| Crystal | Symmetry | Functional | Remark | Total spin moment [μB/formula unit] |
|---|---|---|---|---|
| ThBC2P | C2 | DFT-r2SCAN | - | 0.00 |
| YAlF6 | Fm-3m | PBE0 | - | 0.00 |
| Ru-Co compound Ru3Co5 | Pmm2 | BEEF-vdW | another spin order may be lower | 5.33 |
| YTa3O6 | C2/m | DFT-r2SCAN | - | 0.00 |
| CsSiI3 | R3m | r2SCAN+rVV10 | - | 0.00 |
| sodium silver yttrium fluoride (NaAg2Y3F12) | P3 | DFT-r2SCAN | - | 0.00 |
| gadolinium chromium sulfide (GdCrS3) | Pnma | DFT-r2SCAN | - | 0.00 |
| manganese chromium oxide (Mn5CrO8) | C2/m | r2SCAN+U | the magnetic order is undecided | 0.00 |
| silver zinc gallium sulfide (AgZn3GaS5) | P1 | r2SCAN+rVV10 | - | 0.00 |
| Zn9GeS10 | C222_1 | DFT-r2SCAN | - | 0.00 |
| KEuVSe4 | P21/m | r2SCAN+rVV10 | - | 7.0 |
| Sc-Ti-Al compound ScTiAl4 | F-43m | DFT-r2SCAN | - | 0.89 |